Formula & Symmetry & Theory & Result \\
\hline
Zr2CH & P3m1 & r²SCAN & cell volume V 52.88 Å³; number of atoms in the cell 4 \\
Zr3S4Se2 & P3m1 & rev-vdW-DF2 & cell volume V 209.7 Å³; number of atoms in the cell 9; volume per atom 23.30 Å³ \\